[GGA-PBEsol] monoclinic Al6As3PSb2 [C2]: volume of the unit cell = 587.1 Å³, number of formula units Z = 2
[MACE-MPA-0 (machine-learned potential)] trigonal MnAsPO6 [P312]: unit-cell volume (Z = 1) = 93.44 Å³
[GGA-PBE] tetragonal AgLaSb2 [P4/nmm]: unit cell volume (Z = 2) = 215.3 Å³
[PET-OMat-S (machine-learned potential)] hexagonal PtAu5 [P-62m]: cell volume V (Z = 1) = 105.3 Å³
[SCAN+rVV10] monoclinic Te4As3PSe2 [Cm]: unit-cell volume (Z = 2) = 521.1 Å³, volume per atom = 26.06 Å³
[r²SCAN+D3(BJ)] triclinic C12H24N2S2 [P-1]: volume of the conventional unit cell (Z = 1) = 349.8 Å³
[PET-OMat-S (machine-learned potential)] monoclinic Zn2PbCs2Se3S [Cm]: unit cell volume (Z = 2) = 562.0 Å³, volume per atom = 31.22 Å³
[GGA-PBEsol] orthorhombic ZnHg2BeTe4 [Pmm2]: cell volume V (8 atoms) = 234.6 Å³
[r²SCAN+D4] tetragonal AgLuOSe [P4bm]: unit-cell volume (Z = 4) = 280.5 Å³
[r²SCAN] monoclinic SnCuY2 [P2_1/m]: unit cell volume (Z = 2) = 198.1 Å³, volume per atom = 24.76 Å³
[PET-OMAD-S (machine-learned potential)] rhombohedral PbCd3SeTe3 [R3m]: volume of the conventional unit cell (hexagonal axes, 24 atoms) = 840.9 Å³
[MACE-MPA-0+D3(BJ) (machine-learned potential)] tetragonal TiMgO3 [P4mm]: unit-cell volume (Z = 1) = 63.12 Å³
[PET-OMat-S (machine-learned potential)] L12 CoNi3 [Pm-3m]: unit cell volume = 43.15 Å³, number of formula units Z = 1, volume per atom = 10.79 Å³
[PET-OMat-S+D3(BJ) (machine-learned potential)] cubic AlCoNbLi [F-43m]: unit cell volume (16 atoms) = 204.0 Å³
[vdW-DF3-opt2] RaPtO3 [C2/m]: unit cell volume (Z = 4) = 321.0 Å³
[SevenNet-l3i5 (machine-learned potential)] monoclinic Pt5Fe [C2/m]: volume of the conventional unit cell = 179.6 Å³, number of formula units Z = 2
[r²SCAN+rVV10] tetragonal AlCsCl4 [I4_1/a]: cell volume (Z = 4) = 781.0 Å³
[N12] VNiCoGa [F-43m]: unit cell volume = 186.0 Å³, number of atoms in the cell = 16, volume per atom = 11.63 Å³
[GGA-PBEsol] MgSnZn2O4 [P3m1]: conventional cell volume (Z = 1) = 106.0 Å³
[rVV10] triclinic C12H12F12 [P-1]: cell volume V = 332.1 Å³, number of formula units Z = 1
[GGA-PBEsol] 14H-SiC [P3m1]: unit-cell volume = 289.2 Å³, number of atoms in the cell = 28
[r²SCAN+D4] Ga3(NH3)2Cl7 [P1]: unit cell volume (18 atoms) = 340.2 Å³
[GGA-PBEsol] monoclinic Ti2ZrHfSi4 [Pm]: volume of the unit cell = 126.4 Å³, number of atoms in the cell = 8
[PET-OMat-S+D3(BJ) (machine-learned potential)] Mg2ZnCd2HgTe6 [Cm]: unit-cell volume (24 atoms) = 793.8 Å³, volume per atom = 33.08 Å³